| Compound | Symmetry | Functional | Remark | Formation energy per atom [eV atom⁻¹] |
|---|---|---|---|---|
| C12H24CdN10O10 | P-1 | r2SCAN+rVV10 | - | -0.50 |
| Pt2CuIn | I4/mmm | OFR2 | doubtful: it includes the strain energy of another functional's geometry | -0.40 |
| SrCa3Au2Sb2 | P-4m2 | PET-OMAD-S (machine-learned potential) | - | -0.90 |
| Sc5Re24 | I-43m, #217 | r2SCAN meta-GGA | - | -0.26 |
| Ga2Al2P3As | R3m | r2SCAN meta-GGA | - | -0.60 |
| MnCu4C2S2 | P-1, #2 | r2SCAN+rVV10 | - | -0.24 |
| K6CuSi2O8 | P-1, #2 | r2SCAN meta-GGA | - | -2.19 |
| SbTe2Se3 | Pm | r2SCAN-L | - | -0.03 |
| AsP7 | P1, #1 | HSE06 hybrid DFT | - | 0.06 |
| Li4NiSn4O12 | I212121, #24 | r2SCAN meta-GGA | - | -1.79 |
| PaAsSe | P4/nmm, #129 | mBEEF | doubtful | -1.08 |
| Na2Zn3ScF12 | R-3m, #166 | r2SCAN meta-GGA | - | -2.86 |
| Lu2Si2O7 | C2/m | MACE-MPA-0 (machine-learned potential) | - | -3.46 |
| Sr2Ac4O5S3 | R-3m | r2SCAN meta-GGA | - | -3.20 |
| Co7Al | Fm-3m, #225 | r2SCAN meta-GGA | doubtful: it includes the strain energy of another functional's geometry | -0.08 |
| TlCaRhF6 | Imma, #74 | r2SCAN meta-GGA | - | -2.62 |